DFT results

We ran r2SCAN+U on monoclinic Fe11Ti4O20 (C2/c) and found that its Young modulus is 142 GPa.